DFT results

C3BrN (P21/m) by rVV10 (remark: doubtful: it relaxed to a cell whose proportions differ from the given one's by over 8%) -> cell volume (10 atoms) 183.5 Å³
CSi3 (Cm, No. 8) by GGA-PBEsol -> volume of the conventional unit cell (Z = 6) 314.5 Å³
B3 beryllium sulfide by WC -> unit cell volume 114.2 Å³, number of formula units Z 4
Na2H2S3O10F2 (P21212, No. 18) by r²SCAN+rVV10 -> volume of the conventional unit cell 481.5 Å³, number of atoms in the cell 38